Calculated properties

- NbHS$_{2}$ in R3m: r²SCAN+rVV10 energy above the convex hull 0.0 meV atom⁻¹, cohesion energy 4.81 eV/atom, density 4.33 g/cm3
- Na2BaHfF8 in P2/m: DFT-r2SCAN energy above the convex hull 107 meV atom⁻¹, cohesion energy 5.17 eV/atom, density 4.52 g/cm3, DFT+SOC formation energy -3.703 eV/atom
- Rb$_{4}$NaAt$_{5}$ in R$\bar{3}$m: r²SCAN+rVV10 energy above the convex hull 12 meV atom⁻¹, density 4.84 g/cm3, DFT+SOC formation energy -1.340 eV/atom
- Ba$_{4}$Se$_{3}$ in R$\bar{3}$m: r²SCAN+rVV10 energy above the convex hull 45 meV atom⁻¹, cohesion energy 4.44 eV/atom, density 4.52 g/cm3